Calculated properties

In<sub>3</sub>Pt<sub>2</sub>Sc<sub>3</sub> in P-62m was studied in r²SCAN, where its plasma frequency equals 4.23 eV, its rms Fermi velocity equals 5.07 ×10⁵ m/s, its resistivity times mean free path equals 15.1 ×10⁻¹⁶ Ω m², its lowest plasma frequency equals 3.17 eV, its highest plasma frequency equals 5.80 eV and its resistivity times mean free path along best axis equals 8.68 ×10⁻¹⁶ Ω m².
Within r²SCAN, Au<sub>2</sub>Ag<sub>3</sub>Sr<sub>8</sub> in Cmmm is found to have a plasma frequency of 2.58 eV, a rms Fermi velocity of 3.28 ×10⁵ m/s, a resistivity times mean free path of 27.2 ×10⁻¹⁶ Ω m², a lowest plasma frequency of 2.02 eV, a highest plasma frequency of 3.11 eV and a resistivity times mean free path along best axis of 19.1 ×10⁻¹⁶ Ω m².
Ga<sub>4</sub>Ir<sub>2</sub>RuLa in R-3m was studied in r²SCAN, where its plasma frequency equals 3.78 eV, its rms Fermi velocity equals 5.11 ×10⁵ m/s, its resistivity times mean free path equals 18.3 ×10⁻¹⁶ Ω m², its lowest plasma frequency equals 2.37 eV, its highest plasma frequency equals 4.32 eV and its resistivity times mean free path along best axis equals 14.3 ×10⁻¹⁶ Ω m².
Within r²SCAN, HfTi2Ni3PdAs4 in Pm is found to have a plasma frequency of 0.93 eV, a rms Fermi velocity of 1.64 ×10⁵ m/s, a resistivity times mean free path of 101 ×10⁻¹⁶ Ω m², a lowest plasma frequency of 0.63 eV, a highest plasma frequency of 1.13 eV and a resistivity times mean free path along best axis of 64.3 ×10⁻¹⁶ Ω m².
Within r²SCAN, V5Cu in Cmmm is found to have a plasma frequency of 3.31 eV, a rms Fermi velocity of 2.49 ×10⁵ m/s, a resistivity times mean free path of 12.0 ×10⁻¹⁶ Ω m², a lowest plasma frequency of 2.78 eV, a highest plasma frequency of 3.87 eV and a resistivity times mean free path along best axis of 8.89 ×10⁻¹⁶ Ω m².
Within r2SCAN+rVV10, Ra<sub>6</sub>S<sub>5</sub> in C2/m is found to have a plasma frequency of 0.89 eV, a rms Fermi velocity of 1.86 ×10⁵ m/s, a resistivity times mean free path of 128 ×10⁻¹⁶ Ω m², a lowest plasma frequency of 0.82 eV, a highest plasma frequency of 0.99 eV and a resistivity times mean free path along best axis of 96.5 ×10⁻¹⁶ Ω m².
YSc2Pt2In3 in Amm2 was studied in r²SCAN, where its plasma frequency equals 4.00 eV, its rms Fermi velocity equals 4.97 ×10⁵ m/s, its resistivity times mean free path equals 16.4 ×10⁻¹⁶ Ω m², its lowest plasma frequency equals 2.99 eV, its highest plasma frequency equals 5.46 eV and its resistivity times mean free path along best axis equals 9.45 ×10⁻¹⁶ Ω m².
Within r²SCAN, Pt<sub>3</sub>BiO<sub>6</sub> in Cmmm is found to have a plasma frequency of 2.36 eV, a rms Fermi velocity of 3.30 ×10⁵ m/s, a resistivity times mean free path of 31.4 ×10⁻¹⁶ Ω m², a lowest plasma frequency of 1.58 eV, a highest plasma frequency of 3.32 eV and a resistivity times mean free path along best axis of 16.7 ×10⁻¹⁶ Ω m².